{"compound": "monoclinic TlCsTeSe4", "space_group": "Cm, #8", "method": "r2SCAN meta-GGA", "unit cell volume [Å³]": 474.2, "number of formula units Z": 2}
{"compound": "orthorhombic CoMoB", "space_group": "Pnma, #62", "method": "DFT (PBEsol)", "cell volume V [Å³]": 119.5, "number of atoms in the cell": 12, "volume per atom [Å³]": 9.960}
{"compound": "rhombohedral SnGeSi8", "space_group": "R3m, #160", "method": "DFT (PBEsol)", "volume of the unit cell (hexagonal axes) [Å³]": 646.0, "number of atoms in the cell": 30}
{"compound": "Li2ZnO2", "space_group": "Pc", "method": "r2SCAN meta-GGA", "conventional cell volume (20 atoms) [Å³]": 186.6, "volume per atom [Å³]": 9.330}
{"compound": "Ge4Si3C", "space_group": "Pm", "method": "r2SCAN+SOC", "cell volume V (Z = 1) [Å³]": 149.2}
{"compound": "hexagonal AgKSe", "space_group": "P6_3/mmc, #194", "method": "DFT (PBEsol)", "unit cell volume [Å³]": 159.8, "number of atoms in the cell": 6}
{"compound": "trigonal GaZn8", "space_group": "P-31m, #162", "method": "r2SCAN meta-GGA", "unit cell volume [Å³]": 135.0, "number of formula units Z": 1}
{"compound": "tetragonal W5MnSi2", "space_group": "P-4m2, #115", "method": "MACE-MPA-0 (machine-learned potential)", "volume of the conventional unit cell [Å³]": 116.0, "number of formula units Z": 1}
{"compound": "cubic Co", "space_group": "Im-3m, #229", "method": "DFT (PBE)", "cell volume (2 atoms) [Å³]": 22.05}
{"compound": "monoclinic WTiO5", "space_group": "Cc, #9", "method": "DFT (PBE)", "unit cell volume [Å³]": 330.2, "number of formula units Z": 4}
{"compound": "HgCd4S2Te3", "space_group": "R3m", "method": "MACE-MPA-0 (machine-learned potential)", "unit cell volume (hexagonal axes) [Å³]": 974.2, "number of formula units Z": 3}
{"compound": "monoclinic MnZn3PrN4", "space_group": "Pm, #6", "method": "r2SCAN meta-GGA", "volume of the unit cell [Å³]": 447.8, "number of atoms in the cell": 36, "volume per atom [Å³]": 12.44}
{"compound": "rhombohedral CuPd2La", "space_group": "R-3m, #166", "method": "r2SCAN meta-GGA", "cell volume (hexagonal axes, 12 atoms) [Å³]": 238.6, "volume per atom [Å³]": 19.88}
{"compound": "monoclinic V2MnCdO6", "space_group": "P2_1/m, #11", "method": "PBE+U", "cell volume V (20 atoms) [Å³]": 319.8}
{"compound": "Ti2Cr4Al3C3", "space_group": "C2/c", "method": "r2SCAN meta-GGA", "cell volume V (48 atoms) [Å³]": 575.5, "volume per atom [Å³]": 11.99}
{"compound": "trigonal Zn2CdS3", "space_group": "P3m1, #156", "method": "MACE-MPA-0 (machine-learned potential)", "cell volume V [Å³]": 265.3, "number of formula units Z": 2}
{"compound": "tetragonal AlKTe2", "space_group": "I4/mcm, #140", "method": "SCAN+rVV10", "unit cell volume (Z = 4) [Å³]": 509.8}
{"compound": "MgZn3O4", "space_group": "P3m1", "method": "DFT (PBE)", "unit cell volume [Å³]": 98.77, "number of formula units Z": 1}
{"compound": "Ba5PtTi24O54", "space_group": "Pmm2", "method": "r2SCAN meta-GGA", "cell volume V (84 atoms) [Å³]": 1041, "volume per atom [Å³]": 12.39}
{"compound": "orthorhombic AlAuS2", "space_group": "Pccm, #49", "method": "PET-OMat-S+D3(BJ) (machine-learned potential)", "cell volume (Z = 2) [Å³]": 172.9}
{"compound": "orthorhombic SnPbSbCl", "space_group": "Amm2, #38", "method": "AM05", "unit cell volume (8 atoms) [Å³]": 240.3}
{"compound": "tetragonal PbMgBa", "space_group": "P4/nmm, #129", "method": "rVV10", "cell volume V (Z = 2) [Å³]": 209.9, "volume per atom [Å³]": 34.99}
{"compound": "tetragonal ZnCdS2", "space_group": "P-4m2, #115", "method": "Stillinger-Weber (force field)", "unit cell volume [Å³]": 88.63, "number of atoms in the cell": 4}
{"compound": "triclinic ScAg3GeO5", "space_group": "P-1, #2", "method": "r2SCAN meta-GGA", "unit-cell volume (Z = 4) [Å³]": 554.8, "volume per atom [Å³]": 13.87}
{"compound": "trigonal Zn3HgS3Se", "space_group": "P3m1, #156", "method": "DFT (PBEsol)", "cell volume V [Å³]": 171.4, "number of formula units Z": 1}
{"compound": "tetragonal AlMn2ThGe", "space_group": "P4/nmm, #129", "method": "r2SCAN meta-GGA", "unit-cell volume (Z = 2) [Å³]": 193.2}
{"compound": "HoNi5Ga7", "space_group": "Imm2", "method": "r2SCAN meta-GGA", "unit-cell volume (26 atoms) [Å³]": 357.2}
{"compound": "monoclinic W6Si3CN2", "space_group": "P2, #3", "method": "DFT (PBEsol)", "cell volume (Z = 1) [Å³]": 153.1}
{"compound": "tetragonal ZnCuBa2O4", "space_group": "P4/mmm, #123", "method": "SevenNet-l3i5 (machine-learned potential)", "unit-cell volume [Å³]": 144.7, "number of atoms in the cell": 8, "volume per atom [Å³]": 18.08}
{"compound": "trigonal MgCaLiNaP2", "space_group": "P3m1, #156", "method": "r2SCAN meta-GGA", "unit cell volume [Å³]": 115.2, "number of formula units Z": 1}
{"compound": "trigonal MoWSi4C6", "space_group": "P3m1, #156", "method": "SevenNet-0 (machine-learned potential)", "volume of the conventional unit cell (12 atoms) [Å³]": 134.4}
{"compound": "Sr2InUO6", "space_group": "P21/c", "method": "r2SCAN+U", "unit-cell volume (Z = 2) [Å³]": 294.4}